Simulation summary

r2SCAN predicts that cubic rubidium magnesium trifluoride has a hole Fröhlich mass of 4.4 m₀ and an electron Fröhlich mass of 0.48 m₀.
r2SCAN gives monoclinic Cu2SiS3 [Cc] a hole Fröhlich mass of 1.2 m₀ and an electron Fröhlich mass of 0.30 m₀.
r2SCAN gives calcium metastannate [Pnma] a hole Fröhlich mass of 3.8 m₀ and an electron Fröhlich mass of 0.42 m₀.